crystal; space group; system; method; remark; result
tetragonal IrRhW2; P4/mmm; -; DFT (PBEsol); -; "elastic tensor component C13 225.1 GPa; elastic tensor component C33 580.8 GPa; elastic tensor component C44 227.3 GPa; ħω_p (directional average) 7.007 eV; ħω_p,ab 7.448 eV; unscreened plasma frequency along c 6.031 eV"
trigonal ordered In0.25Ga0.75Te0.75Se0.25; P3m1; +1.5% biaxial strain in the (0001) plane, other dimensions held; r2SCAN+D3(BJ); -; "E(ε) − E(0) 4.024 meV per atom; mean biaxial stress (tension positive) 1.373 GPa"
monoclinic ordered Cs0.5Rb0.5VO3; C2/c; -; DFT (r2SCAN); -; conduction-band effective mass 3.60 mₑ
glassy Si0.491N0.509:H (26 at.% H, ρ = 2.3 g/cm³); -; -; r2SCAN+rVV10; a learned potential made the glass; "Cahill–Pohl κ_min at 300 K 1.4 W m-1 K-1; high-temperature amorphous limit of thermal conductivity (Cahill–Pohl) 1.9 W m-1 K-1; longitudinal sound velocity 7.93 km s⁻¹; shear wave velocity 4.65 km s⁻¹"
Li3LaPu2S6; C2/m; -; hybrid DFT (HSE06); -; computed bandgap 2.45 eV
trigonal ordered W0.25Mo0.75S0.25Se1.75; P3m1; -; PET-OMAD-S+D3(BJ) (machine-learned potential); -; lowest zone-centre optic mode frequency (negative when imaginary) 22.77 cm^-1
KCdSb; P4/nmm; -; r2SCAN+rVV10; without LO-TO splitting; highest optical phonon frequency at Γ 150 cm^-1
cubic GaLa2Zn; Fm-3m; -; DFT (r2SCAN); -; "average partial charge on lanthanum by Bader partitioning 1.17 e; average partial charge on zinc by Bader partitioning -0.92 e; average partial charge on gallium by Bader partitioning -1.43 e"
wurtzite GaN; P63mc; Li on Ga's site next to Li on Ga's site; hybrid DFT (HSE06); the host may rearrange around Li_Ga–Li_Ga(-1); "metastable charge-state transition level (-/2-) referenced to the VBM 1.75 eV; metastable charge-state transition level (-/2-) under the CBM 1.45 eV"
orthorhombic BaPd3Sb; Imma; -; Eliashberg theory (on r2SCAN's linear response, with PBEsol's spin-orbit correction); -; "γ (r2SCAN, with SOC correction if any) 4.20 mJ/(mol K²); r2SCAN superconducting critical temperature from the anisotropic Eliashberg equations with any spin–orbit coupling (SOC) correction applied 0.0 K; total EPC strength 0.22; Tc (isotropic Migdal–Eliashberg) 0.0 K; product λ⟨ω²⟩ of EPC constant and mean square phonon frequency in r2SCAN, with any SOC correction 30 meV²; logarithmic average phonon frequency ω_log in r2SCAN, including any spin-orbit correction 9.5 meV"
orthorhombic CoNiP2; Pmc2_1; -; DFT (r2SCAN); metallic, and in good metals electrons carry most of the heat; "ratio of bulk to shear moduli (K/G) 2.17; speed of longitudinal sound waves 6.57 km s⁻¹; shear sound velocity 3.51 km s⁻¹; average speed of sound 3.92 km s⁻¹; Debye temperature 513 K; κL,min 1.5 W m-1 K-1"
triclinic FO3TaZn; P-1; fluorine monovacancy (V_F); r2SCAN with HSE06 band edges; further charges may be stable; "zero-phonon line (ZPL) for hole capture at q = -1 4.19 eV; reorganization energy for hole capture by the q = -1 defect 1.39 eV; ⟨ħω⟩ (h⁺ capture, initial q = -1) 46 meV; Huang–Rhys factor S (lower bound, hole capture, q = -1) 30.5; classical barrier for nonradiative hole capture in charge state -1 1.40 eV; luminescence band maximum for radiative capture of a hole by the defect with charge -1 2.79 eV"
monoclinic Br2CdI2Pb; C2/m; -; DFT (LDA); -; "directionally averaged hole effective mass (harmonic mean) 0.648 mₑ; Hill shear modulus 8.59 GPa; Hill Young's modulus EH 22.32 GPa; νH 0.299"
Hf2CoGe2; C2/m; -; DFT (r2SCAN); -; "stiffness matrix element C11 298 GPa; stiffness matrix element C12 120 GPa; stiffness matrix element C22 243 GPa; stiffness matrix element C23 137 GPa"
Tb3InN; Pm-3m; -; DFT (r2SCAN); -; "max. phonon frequency 455 cm^-1; average phonon frequency ⟨ω⟩ 165 cm^-1; TD derived from the average phonon frequency 317 K; maximum phonon gap width Δω_max 163 cm^-1; zero-point energy 30.8 meV per atom; isochoric specific heat capacity (298 K) 0.191 J/(g K)"
tetragonal AuBaSe2; P4mm; -; r2SCAN+rVV10; -; "interband part of Im ε(ω) at a photon energy of 3 eV 2.7; interband part of Im ε(ω) at a photon energy of 5 eV 4.9"
orthorhombic CuInS2SeZr; Cmcm; -; r2SCAN shifted to the HSE06 gap; -; "refractive index along the a axis at 589 nm 3.87; refractive index nb at 589 nm 3.40; c-axis refractive index at 589 nm 4.21"
orthorhombic YZn3; Pnma; (100) facet, outermost layer Zn, subsurface Zn; DFT (r2SCAN); -; electron work function 3.66 eV
trigonal Ca3NaO9Ta2; P-3m1; -; DFT (PBEsol); without LO-TO splitting; highest optical phonon frequency at Γ 882 cm^-1
Si4Ge3Sn; Cm; -; DFT (r2SCAN); -; cell volume per atom 23.5 A^3/atom
rhombohedral ordered Cd0.125Hg0.5Zn0.375Se; R3m; -; DFT (PBEsol); -; bulk modulus 55 GPa
Ba2SnSe2S2; P21/m; electrons; r2SCAN + SOC; -; "max. power factor/τ (T = 300 K) 4.7 ×10¹⁰ W/(m K² s); max. power factor/τ (T = 600 K) 15 ×10¹⁰ W/(m K² s); max. power factor/τ (T = 900 K) 25 ×10¹⁰ W/(m K² s)"
melt-quenched amorphous iron-zirconium-gallium-phosphorus (65 at.% Fe, 8 at.% Zr, 6 at.% Ga and 21 at.% P); -; -; DFT (r2SCAN); a learned potential made the glass; "harmonic lattice specific heat CV at 100 K 0.240 J/(g K); harmonic lattice specific heat CV at 150 K 0.326 J/(g K); harmonic lattice specific heat CV at 200 K 0.373 J/(g K); harmonic lattice specific heat CV at 250 K 0.399 J/(g K); harmonic lattice specific heat CV at 300 K 0.415 J/(g K); harmonic lattice specific heat CV at 400 K 0.433 J/(g K)"
cubic BaGaNi; P2_13; -; DFT (r2SCAN); -; "unscreened Drude plasma energy 2.84 eV; lowest plasmon excitation energy 10.65 eV; −ε′/ε″ (633 nm) 0.02; solar-weighted absorptance of an optically thick sample 48 %; visible light transmittance of a 10 nm film 27 %; interband ε2 averaged over 800–2500 nm 19"
rhombohedral CaNi4O8; R-3m; +1% biaxial strain in the (0001) plane; DFT (r2SCAN); -; cell volume per atom 12.0 A^3/atom
monoclinic Mo2S6W; Cm; neutral sulfur monovacancy (V_S) (site 2 of 4), 36-atom cell; rVV10; -; "computed largest eigenvalue gap in the neighborhood of the Fermi level 0.426 eV; computed E_LUMO − E_HOMO 0.426 eV"
B6O (0001) (R-3m) covered by SiC2N4 (111) (Pn-3m); -; -; r2SCAN+rVV10; -; shortest interatomic distance across the interface 1.42 Å
NiBe3; P3m1; -; DFT (r2SCAN); -; "theoretical density 4.36 g/cm³; energy relative to competing phases 28 meV per atom; E_coh per atom 4.28 eV per atom; DOS at EF 0.27 per eV per atom"
tetragonal Ge5La8Sb; I-4; -; DFT (r2SCAN); -; cell volume per atom 30.2 A^3/atom
ZrFe4Zn8; I4/mmm; -; DFT (r2SCAN); -; "volume-specific absorption cross-section σ_abs/V of a small sphere in H₂O (400–700 nm) 14 μm²/μm³; volume-specific absorption cross-section σ_abs/V of a small sphere in H₂O (700–1350 nm) 4.8 μm²/μm³"
YbSn3; Pm-3m; -; DFT (r2SCAN); -; DOS at the Fermi level 0.30 per eV per atom
monoclinic AlAsB3N3; Pm; neutral nitrogen monovacancy (V_N) (site 2 of 3), 32-atom cell; hybrid DFT (HSE06); -; N(E) within ~0.4 eV of EF 0.083 states/eV per atom